Simulation summary

Within DFT (r2SCAN), LaIr2 on Ga2AsP(110) is found to have an interfacial energy of 0.05 J/m^2.